Task: estimate the DFT (r2SCAN) result for BaPbHgO2Br2 (Cm).
Answer: cell volume (Z = 2) 353.8 Å³ and volume per atom 25.27 Å³

Q: What does PET-MAD-S 1.6 (machine-learned potential) give for Ta3Ge5As (C2)?
A: The volume of the conventional unit cell (18 atoms) is 287.9 Å³.

Task: estimate the DFT-PBEsol result for fluorite-type PtAl2 (Fm-3m).
Answer: unit cell volume 204.7 Å³, number of atoms in the cell 12 and volume per atom 17.06 Å³

Q: What does AM05 give for VAlSr2O6 (Fm-3m)?
A: The volume of the unit cell is 436.7 Å³ and the number of formula units Z is 4.

Task: estimate the DFT (r2SCAN) result for GaAg2Se2S (Cc).
Answer: unit cell volume (Z = 4) 579.1 Å³

Q: What does r2SCAN+rVV10 give for Y3ScO4Br4 (Amm2)?
A: The volume of the unit cell (Z = 2) is 471.1 Å³.

Q: What does DFT (r2SCAN) give for LiGdHg22Cd8S32 (P-42m)?
A: The cell volume V is 1654 Å³, the number of atoms in the cell is 64 and the volume per atom is 25.84 Å³.

Q: What does DFT-PBEsol give for Pt7Ti (Fm-3m)?
A: The unit cell volume is 478.9 Å³ and the number of atoms in the cell is 32.

Q: What does DFT (r2SCAN) give for Mg11In9Ga4 (Cmmm)?
A: The unit cell volume is 1041 Å³ and the number of formula units Z is 2.

Task: estimate the DFT-PBEsol result for Ga2Ti6C (Fm-3m).
Answer: volume of the unit cell (Z = 4) 531.9 Å³ and volume per atom 14.78 Å³

Q: What does hybrid DFT (HSE06) give for Be2Si2AsP3 (C2)?
A: The unit cell volume (16 atoms) is 273.8 Å³.

Task: estimate the DFT-PBEsol result for CoMo3 (Pm-3n).
Answer: unit cell volume (8 atoms) 112.5 Å³